Computed values

With r2SCAN+rVV10, we obtain for amorphous Si62Y38 oxide (remark: a learned potential made the glass) a specific heat capacity in the harmonic approximation at 500 K of 0.722 J/g·K and a specific heat capacity in the harmonic approximation at 600 K of 0.760 J/g·K.
With DFT (r2SCAN), we obtain for Li2ZnSnS4 (Pc, no. 7) a C11 of 81.1 GPa, a C12 of 24.1 GPa, a C13 of 24.2 GPa, a C22 of 72.7 GPa, a C23 of 32.6 GPa and a C33 of 62.3 GPa.